DFT results

## Ca1 Cu1 Se3 Sr1 [Cmcm]
r2SCAN+rVV10 results
magnitude of the Ca quadrupole coupling constant: 0.427 MHz
highest zero-field quadrupole resonance frequency of the Ca nuclei: 0.088 MHz
copper electric field gradient (V_zz): 0.70 ×10²¹ V/m²
electric field gradient asymmetry η at the copper nucleus: 0.40
magnitude of the Cu quadrupole coupling constant: 3.74 MHz
highest zero-field quadrupole resonance frequency of the Cu nuclei: 1.92 MHz

## Ge2 Ni8 Zn1 [Immm]
r²SCAN results
magnitude of the Ge quadrupole coupling constant: 7.80 MHz
highest zero-field quadrupole resonance frequency of the Ge nuclei: 1.23 MHz

## Nb1 Pt1 Zr2 [P4/mmm]
r²SCAN results
magnitude of the Nb quadrupole coupling constant: 65.9 MHz
highest zero-field quadrupole resonance frequency of the Nb nuclei: 11.0 MHz

## Cu2 La2 O2 S1 Se1 [P4mm]
r²SCAN results
magnitude of the S quadrupole coupling constant: 4.19 MHz
highest zero-field quadrupole resonance frequency of the S nuclei: 2.10 MHz

## Au2 Ga1 Nb1 [P4/mmm]
r²SCAN results
magnitude of the Ga quadrupole coupling constant: 9.28 MHz
highest zero-field quadrupole resonance frequency of the Ga nuclei: 4.64 MHz

## SrCaPt2Zn2 [P-3m1]
r²SCAN results
magnitude of the Ca quadrupole coupling constant: 0.925 MHz
highest zero-field quadrupole resonance frequency of the Ca nuclei: 0.198 MHz
zinc electric field gradient (V_zz): 9.09 ×10²¹ V/m²
electric field gradient asymmetry η at the zinc nucleus: 0.00
magnitude of the Zn quadrupole coupling constant: 26.8 MHz
highest zero-field quadrupole resonance frequency of the Zn nuclei: 8.05 MHz

## Mg1 Sb2 Te4 [C2/m]
r2SCAN+rVV10 results
magnitude of the Sb quadrupole coupling constant: 40.2 MHz
highest zero-field quadrupole resonance frequency of the Sb nuclei: 11.4 MHz

## Br2 Cl3 Rb1 Tl4 [Immm]
r2SCAN+rVV10 results
magnitude of the Br quadrupole coupling constant: 4.64 MHz
highest zero-field quadrupole resonance frequency of the Br nuclei: 2.53 MHz

## Ba2 K2 O3 [C2/m]
r2SCAN+rVV10 results
magnitude of the Ba quadrupole coupling constant: 136 MHz
highest zero-field quadrupole resonance frequency of the Ba nuclei: 68.3 MHz

## As2 P3 S1 Th6 [C2/m]
r2SCAN+rVV10 results
magnitude of the S quadrupole coupling constant: 0.757 MHz
highest zero-field quadrupole resonance frequency of the S nuclei: 0.429 MHz

## Rb2CuMnCl5 [Cmc21]
r2SCAN+U+rVV10 results
magnitude of the Mn quadrupole coupling constant: 21.8 MHz
highest zero-field quadrupole resonance frequency of the Mn nuclei: 5.91 MHz

## Cu1 Sb1 Y2 [Amm2]
r²SCAN results
magnitude of the Sb quadrupole coupling constant: 99.7 MHz
highest zero-field quadrupole resonance frequency of the Sb nuclei: 29.3 MHz

## Rh3 Sc1 Ti2 [P4/mmm]
r²SCAN results
magnitude of the Ti quadrupole coupling constant: 0.794 MHz
highest zero-field quadrupole resonance frequency of the Ti nuclei: 0.170 MHz

## NbV2Ir [P42/mmc]
r²SCAN results
magnitude of the V quadrupole coupling constant: 1.59 MHz
highest zero-field quadrupole resonance frequency of the V nuclei: 0.340 MHz

## C12H32Br2CuO10 [P-1]
r2SCAN+rVV10 results
magnitude of the Br quadrupole coupling constant: 212 MHz
highest zero-field quadrupole resonance frequency of the Br nuclei: 108 MHz

## CaScZn4 [Pmmm]
r²SCAN results
magnitude of the Sc quadrupole coupling constant: 9.39 MHz
highest zero-field quadrupole resonance frequency of the Sc nuclei: 2.00 MHz